Calculated properties

DFT-r2SCAN gives ordered BaZn2Ge0.5Si1.5 in P-4m2 a Vzz at the Ba nucleus of 3.99 ×10²¹ V/m², an asymmetry parameter of the electric field gradient at Ba of 0.10, a magnitude of the Ba quadrupole coupling constant of 22.8 MHz, a Ba NQR frequency ν_NQR (highest line) of 11.4 MHz, a Vzz at the Ge nucleus of -16.0 ×10²¹ V/m² and an asymmetry parameter of the electric field gradient at Ge of 0.00. r2SCAN+rVV10 gives cubic PrB6(111)/fcc Au(111) an ideal work of separation of 1.98 J/m², a smallest cross-interface atomic separation of 2.36 Å and a contact potential difference of -1.08 eV. DFT-r2SCAN predicts that ZrTi2AgC in P4/mmm has a maximum ρλ over the transport axes of 18.3 ×10⁻¹⁶ Ω m². DFT-r2SCAN gives Ca2 Ir3 Ru1 Si4 in P-4m2 a dNN(Ir–Si) of 2.39 Å, a dNN(Ru–Si) of 2.39 Å and a dNN(Ca–Ru) of 3.17 Å. HISS gives the (11-20) surface of Li2ZrF6 in P-31m (7.5 Å film) (remark: doubtful: it includes the strain energy of another functional's geometry) a surface energy of 0.96 J/m². DFT-r2SCAN predicts that the (110) facet of Al2 Ca1 N2 O1 in Cmc2_1 has a surface energy of 1.50 J/m². r2SCAN+rVV10 predicts that Pnma PtGe(101) on R-3m Bi3Se4(0001) has an ideal work of separation of 1.11 J/m², a smallest cross-interface atomic separation of 2.54 Å and a contact potential difference of 0.28 eV. r2SCAN+U gives La1 O12 Ti6 in Cm a conduction-band density-of-states effective mass of 4.0 m₀, a CB effective density of states at room temperature of 2e+20 cm⁻³, an energy distance to the next-lowest conduction band with the same spin orientation of 0.00 eV, an energy of the opposite-spin conduction band minimum above the CBM of 0.14 eV, a mh of 11 m₀ and a DOS effective mass m*_DOS (holes) of 9.3 m₀. r2SCAN + spin-orbit coupling predicts that Ca1 Li4 P2 in R-3m has a spin-splitting energy ΔE (VB) of 0.00 meV, a valence-band spin-splitting constant of 0.00 eV Å, a spin splitting of the conduction band of 0.00 meV and a spin-splitting coefficient α for conduction electrons of 0.00 eV Å. DFT-r2SCAN predicts that Be1 Cd1 S2 in Pmc2_1 has a pressure coefficient of the band gap dE_g/dP of 32.3 meV/GPa, a computed hydrostatic deformation potential of the gap (dE_g/dlnV) of -2.39 eV, a computed slope of the minimum direct gap vs. ln(V/V0) of -2.39 eV and a bulk modulus of elasticity of 74.0 GPa. DFT-PBEsol predicts that Se4 Sn1 Zr1 in I-4 has an arithmetic mean of the Voigt and Reuss shear moduli of 6.40 GPa, a polycrystalline Young's modulus (Hill) of 16.61 GPa, a C11 of 18.17 GPa, a C12 of 7.13 GPa, a C13 of 14.44 GPa and a C33 of 26.84 GPa. DFT-r2SCAN predicts that Ba1 In5 Ni2 in Immm has a shear modulus of 36.4 GPa, an elastic modulus (E) of 91.2 GPa, a lateral contraction ratio ν of 0.25, a crystal density of 7.51 g/cm3, a bulk modulus of elasticity of 60.7 GPa and a universal anisotropy factor AU of 0.21.